Computed values

compound  symmetry  case  functional  remark  result
CsCl-type PrCd(100)/cubic CaO(100) junction  -  -  r²SCAN+rVV10  this method failed a lab check: work of separation  work of interfacial separation 0.724 J/m2
Ho2Ni2Pb  Cmmm  -  r2SCAN  -  mass per unit volume 10.73 g/cc; energy relative to competing phases -3 meV per atom; N(EF) 0.58 per eV per atom
tetragonal Ti5Co4Cu  P4/mmm  -  r2SCAN  metallic, and in good metals electrons carry most of the heat  Pugh ratio (K/G) 1.96; longitudinal sound velocity 6.28 km s⁻¹; shear sound velocity 3.46 km s⁻¹; Debye velocity 3.86 km s⁻¹; T_Debye 482 K; minimum lattice thermal conductivity κ_min 1.3 W m-1 K-1
orthorhombic ZnNi4O6  Cmcm  -  r²SCAN+U  -  resistivity × MFP, worst axis 97.0 ×10⁻¹⁶ Ω m²; spin polarization of the current 100 %
rhombohedral ordered K0.25Li0.75BO2  R-3  -  r2SCAN  -  phonon free energy Fph(50 K) 108 meV per atom; phonon free energy Fph(100 K) 107 meV per atom; phonon free energy Fph(200 K) 102 meV per atom; phonon free energy Fph(298 K) 91 meV per atom; phonon free energy Fph(600 K) 31 meV per atom; phonon free energy Fph(1000 K) -98 meV per atom
Y2CuGe3  Fmmm  -  r2SCAN  -  unscreened free-carrier plasma energy ħω_p 3.11 eV; minimum unscreened plasma energy over polarizations 2.88 eV; lowest plasmon frequency 15.37 eV; solar absorptance αs (opaque) 47 %; visible transmittance T_vis at a film thickness of 10 nm 20 %; spectral width of the indefinite-permittivity range 0.00 eV
Be2(BO3)(OH)  Pbca  -  BLYP  -  E_f -2.51 eV/atom
triclinic Rb4CuSi2O7  P-1  at 300 K  r2SCAN  -  percentage ratio of third-order to harmonic forces under classical thermal sampling 17
ScRh4B4  P42/nmc  -  r2SCAN  -  density of electronic states at εF 0.48 per eV per atom
cubic BaIrP  P213  (100) facet, terminated by P over Ba  r2SCAN  -  work function 2.85 eV
Pd3AgZn12  P4/mmm  -  r2SCAN  -  CIELAB lightness L* 86; CIE 1976 a* coordinate 0.00; CIELAB yellow-blue coordinate b* 5; metric chroma C*ab 5
Sr8Hf7VN16  C2/m  (12-1) surface  PBEsol  perhaps lowered by a distortion  E_surf 0.72 J/m2